Within DFT (r2SCAN), orthorhombic Pt3Bi2 (Ibam, #72) is found to have a product of resistivity and electron mean free path along the least favourable axis of 30.3 ×10⁻¹⁶ Ω m².

Within DFT (r2SCAN), rhombohedral CaZrAs2 (R-3m, #166) is found to have a product of resistivity and electron mean free path along the least favourable axis of 85.4 ×10⁻¹⁶ Ω m².

tetragonal LaNiGeSi2 (I4mm, #107) was studied in DFT (r2SCAN), where its product of resistivity and electron mean free path along the least favourable axis equals 57.4 ×10⁻¹⁶ Ω m².

Within DFT (r2SCAN), monoclinic Sc12C5S (C2/m, #12) is found to have a product of resistivity and electron mean free path along the least favourable axis of 188 ×10⁻¹⁶ Ω m² and a spin polarisation of the current of -28 %.

orthorhombic Zr3Al5 (Cmcm, #63) was studied in DFT (r2SCAN), where its product of resistivity and electron mean free path along the least favourable axis equals 29.6 ×10⁻¹⁶ Ω m².

monoclinic LaRhGe (P2_1/c, #14) was studied in DFT (r2SCAN), where its product of resistivity and electron mean free path along the least favourable axis equals 27.9 ×10⁻¹⁶ Ω m².

tetragonal BaCu6Ge2 (P4/mmm, #123) was studied in DFT (r2SCAN), where its product of resistivity and electron mean free path along the least favourable axis equals 32.0 ×10⁻¹⁶ Ω m².

orthorhombic MoRu3 (Pmmn, #59) was studied in DFT (r2SCAN), where its product of resistivity and electron mean free path along the least favourable axis equals 11.9 ×10⁻¹⁶ Ω m².

tetragonal Ba2Au3AlSn4 (P-4m2, #115) was studied in DFT (r2SCAN), where its product of resistivity and electron mean free path along the least favourable axis equals 46.1 ×10⁻¹⁶ Ω m².

monoclinic La8AuIn2 (C2/m, #12) was studied in DFT (r2SCAN), where its product of resistivity and electron mean free path along the least favourable axis equals 39.8 ×10⁻¹⁶ Ω m².

hexagonal Y3Rh2AgIn3 (P-62m, #189) was studied in DFT (r2SCAN), where its product of resistivity and electron mean free path along the least favourable axis equals 19.3 ×10⁻¹⁶ Ω m².

ZrNbNi (P21/m) was studied in DFT (r2SCAN), where its product of resistivity and electron mean free path along the least favourable axis equals 26.7 ×10⁻¹⁶ Ω m².

hexagonal EuZnSi (P6_3/mmc, #194) was studied in DFT (r2SCAN), where its product of resistivity and electron mean free path along the least favourable axis equals 48.4 ×10⁻¹⁶ Ω m² and its spin polarisation of the current equals 57 %.

Mg8Ir2Au (C2/m) was studied in DFT (r2SCAN), where its product of resistivity and electron mean free path along the least favourable axis equals 20.0 ×10⁻¹⁶ Ω m².

Within DFT (r2SCAN), NbCoPt2 (P4/mmm) is found to have a product of resistivity and electron mean free path along the least favourable axis of 14.6 ×10⁻¹⁶ Ω m².

Within DFT (r2SCAN), monoclinic La2YScS4 (P2/m, #10) is found to have a product of resistivity and electron mean free path along the least favourable axis of 14.8 ×10⁻¹⁶ Ω m².

Within DFT (r2SCAN), orthorhombic Ni5AlP2 (Immm, #71) is found to have a product of resistivity and electron mean free path along the least favourable axis of 13.7 ×10⁻¹⁶ Ω m².

triclinic ordered Mg1.5Zn2.5Ag (P-1, #2) was studied in DFT (r2SCAN), where its product of resistivity and electron mean free path along the least favourable axis equals 19.7 ×10⁻¹⁶ Ω m².

trigonal Nb3Se2S4 (P3m1, #156) was studied in r²SCAN+rVV10, where its product of resistivity and electron mean free path along the least favourable axis equals 129 ×10⁻¹⁶ Ω m² and its spin polarisation of the current equals 34 %.

Sr2BiSb2 (Immm) was studied in r²SCAN+rVV10, where its product of resistivity and electron mean free path along the least favourable axis equals 168 ×10⁻¹⁶ Ω m².

tetragonal Ca2LaAg3 (P4/mmm, #123) was studied in DFT (r2SCAN), where its product of resistivity and electron mean free path along the least favourable axis equals 16.6 ×10⁻¹⁶ Ω m².

orthorhombic TiWP2 (Imm2, #44) was studied in DFT (r2SCAN), where its product of resistivity and electron mean free path along the least favourable axis equals 245 ×10⁻¹⁶ Ω m².

Within DFT (r2SCAN), orthorhombic Mg2Ni3Ga4 (Fmmm, #69) is found to have a product of resistivity and electron mean free path along the least favourable axis of 16.3 ×10⁻¹⁶ Ω m² and a spin polarisation of the current of 5 %.

hexagonal La7Ir5In6Ge3 (P-6, #174) was studied in DFT (r2SCAN), where its product of resistivity and electron mean free path along the least favourable axis equals 55.4 ×10⁻¹⁶ Ω m².

tetragonal Nb14WFe (P4/mmm, #123) was studied in DFT (r2SCAN), where its product of resistivity and electron mean free path along the least favourable axis equals 6.37 ×10⁻¹⁶ Ω m² and its spin polarisation of the current equals -12 %.

tetragonal BaZn2Al2 (I4/mmm, #139) was studied in DFT (r2SCAN), where its product of resistivity and electron mean free path along the least favourable axis equals 21.1 ×10⁻¹⁶ Ω m².

Within DFT (r2SCAN), tetragonal BaPtAuSn2 (P4/nmm, #129) is found to have a product of resistivity and electron mean free path along the least favourable axis of 28.6 ×10⁻¹⁶ Ω m².

tetragonal Sc2Mg3Zr (P4/mmm, #123) was studied in DFT (r2SCAN), where its product of resistivity and electron mean free path along the least favourable axis equals 27.1 ×10⁻¹⁶ Ω m² and its spin polarisation of the current equals 12 %.

monoclinic Ca2CrRhO6 (P2_1/c, #14) was studied in r²SCAN+U, where its product of resistivity and electron mean free path along the least favourable axis equals 49.4 ×10⁻¹⁶ Ω m² and its spin polarisation of the current equals 100 %.

tetragonal Ba2Al7Si (P-4m2, #115) was studied in DFT (r2SCAN), where its product of resistivity and electron mean free path along the least favourable axis equals 143 ×10⁻¹⁶ Ω m².

Within DFT (r2SCAN), Tm3Co2Ge4 (C2/m) is found to have a product of resistivity and electron mean free path along the least favourable axis of 44.1 ×10⁻¹⁶ Ω m².

Within DFT (r2SCAN), tetragonal V4Ga3 (I4/mmm, #139) is found to have a product of resistivity and electron mean free path along the least favourable axis of 311 ×10⁻¹⁶ Ω m².